First-principles data

- ZrTe$_2$(0001) (P-3m1) contact to MnPS$_3$(001) (C2/m): r²SCAN+rVV10 with HSE06 band edges (remark: this method failed a lab check: a barrier's change between two metals on one substrate) electron Schottky barrier 1.19 eV, hole Schottky barrier 1.80 eV
- Sr2Ni2Ag in Immm: DFT-r2SCAN 450 nm reflectance 51 %, 550 nm reflectance 49 %, 633 nm reflectance 52 %, 650 nm reflectance 52 %